crystal, space group, method, result
YCd₄BiO₄, #123, r²SCAN, unit-cell volume 183.4 Å³; number of atoms in the cell 10
Lu₂AgSn, #225, AM05, unit-cell volume 364.8 Å³; number of formula units Z 4; volume per atom 22.80 Å³
GaSn₂, #166, r²SCAN, unit-cell volume (hexagonal axes) 218.6 Å³; number of formula units Z 3; volume per atom 24.29 Å³
RbCoMnF₆, #12, PBE+U, unit-cell volume 580.0 Å³; number of formula units Z 4
InScN₂, #156, DFT-LDA, unit-cell volume 112.9 Å³; number of formula units Z 2
BaCaPb2Sn2, P-3m1, r²SCAN, unit-cell volume (6 atoms) 204.9 Å³
GaAl₅As₆, #25, r²SCAN, unit-cell volume (Z = 1) 274.2 Å³
GeSiC₂, #156, r²SCAN, unit-cell volume 184.0 Å³; number of formula units Z 4; volume per atom 11.50 Å³